Simulation summary

Compound	Space group	Method	Result
Cs2LiCeF6	Fm-3m	r²SCAN+U	cell volume (40 atoms) 714.8 Å³
Mo$_2$WS$_4$Se$_2$	P3m1, No. 156	rev-vdW-DF2	unit cell volume (9 atoms) 168.3 Å³
Zn$_2$GeSiSb$_4$	I$\bar{4}$, No. 82	r²SCAN	unit cell volume (16 atoms) 447.3 Å³; volume per atom 27.96 Å³
Y$_3$SiS$_2$	Immm, No. 71	r²SCAN	unit-cell volume 271.4 Å³; number of formula units Z 2
CaC$_4$O$_4$	I4$_1$/amd, No. 141	SevenNet-0+D3(BJ) (machine-learned potential)	cell volume V (Z = 4) 484.5 Å³
Ag$_6$Cs$_{12}$F$_{19}$	P$\bar{1}$, No. 2	r²SCAN	unit-cell volume (Z = 1) 848.8 Å³
HfPd2In	P4/mmm	r²SCAN	unit cell volume 70.62 Å³; number of atoms in the cell 4
TiMgN$_2$	R$\bar{3}$m, No. 166	PET-OMAD-S (machine-learned potential)	unit cell volume (hexagonal axes, 12 atoms) 116.2 Å³
PdIr	I4$_1$/amd, No. 141	r²SCAN-L	conventional cell volume 118.0 Å³; number of formula units Z 4
Al$_2$In$_2$P$_3$As	Pm, No. 6	GFN1-xTB (tight binding)	cell volume 381.8 Å³; number of formula units Z 2
GaAg$_7$	Fmmm, No. 69	GGA-PBEsol	volume of the conventional unit cell 528.6 Å³; number of formula units Z 4; volume per atom 16.52 Å³
Ti4RhPd	P4/mmm	AM05	conventional cell volume (6 atoms) 91.42 Å³
Al$_2$TeO$_6$	P4$_2$/mnm, No. 136	r²SCAN	conventional cell volume (18 atoms) 173.2 Å³
Sb$_4$SeS$_3$I$_4$	Pm, No. 6	PET-MAD-S 1.6+D3(BJ) (machine-learned potential)	unit cell volume (12 atoms) 365.8 Å³; volume per atom 30.49 Å³
Ga$_3$In$_2$Sb$_5$	Cm, No. 8	HSE	cell volume V 625.4 Å³; number of formula units Z 2
Al$_2$CuRu$_3$	P3m1, No. 156	GGA-PBEsol	unit cell volume 80.35 Å³; number of atoms in the cell 6; volume per atom 13.39 Å³